Simulation summary

We ran r2SCAN+rVV10 on La2TeI2 (space group R-3m, No. 166) and found that its mass density is 5.67 g/cc, its signed distance to the hull of all other phases (positive above) is -5 meV per atom, its cohesive energy (E_coh) is 4.51 eV atom⁻¹ and its total DOS at the Fermi energy is 0.51 per eV per atom.
When PuSc2B2 (space group P-6m2) is calculated with GGA-PBE, the formation energy per atom is -0.46 eV atom⁻¹.
We ran GGA-PBE on the (2 2 1) surface plane of L12 NbRh3 and found that its surface energy per unit area is 2.53 J/m^2.
When the barium neodymium iron oxide BaNd2Fe2O7 (space group P4_2/mnm, No. 136) is calculated with r2SCAN+U, the average volume per atom is 13.2 Å3/atom.
When Hf2NbCN2 (space group I4mm, No. 107) is calculated with GGA-PBEsol (remark: without LO-TO splitting), the highest phonon wavenumber at q = 0 (without LO–TO splitting) is 610 1/cm.
When Na2SiS3 (space group Cmc2_1, No. 36) is calculated with r2SCAN meta-GGA, the formation energy per atom is -1.16 eV atom⁻¹.
We ran r2SCAN meta-GGA on the zirconium tin selenide ZrSnSe4 (space group Cmc2_1, No. 36) and found that its high-frequency dielectric constant ε_∞ is 8.71.
We ran r2SCAN meta-GGA on the copper palladium platinum sulfide CuPdPtS3 (space group P-4m2, No. 115) and found that its mass density is 6.99 g/cc, its signed distance to the hull of all other phases (positive above) is 14 meV per atom, its cohesive energy (E_coh) is 4.18 eV atom⁻¹ and its total DOS at the Fermi energy is 0.29 per eV per atom.
We ran GGA-PBEsol on the potassium scandium oxide KScO2 (space group R-3m, No. 166) and found that its c33 is 205.2 GPa, its c44 is 48.69 GPa, its Hill-averaged Poisson ratio is 0.239, its longitudinal sound speed in the polycrystalline material is 7.427 km/s, its isotropic aggregate V_S is 4.349 km/s and its Debye temperature from elastic constants is 602.9 K.
When RbFe2F6 (space group Pnma) is calculated with HSE06 hybrid DFT (remark: from a coarse k-mesh), the average altermagnetic spin splitting (HSE06) is 0.001 eV.
When GdFeF6 (space group R-3) is calculated with r2SCAN+U, the interstitial lithium storage capacity is 80 mAh/g and the average Li insertion potential is 3.12 V.
We ran GGA-PBEsol on the cesium palladium lead sulfide CsPd5PbS2 (space group P4/mmm, No. 123) and found that its formation energy per atom is -0.52 eV atom⁻¹.